Calculated properties

- Cu₂Se₂TeZr (C2/m): r2SCAN shifted to the HSE06 gap n (E ∥ b, λ = 589 nm) 3.23, index of refraction at 26° to the a-axis for a wavelength of 589 nm 3.45, n (λ = 589 nm, E at 15° to c) 3.86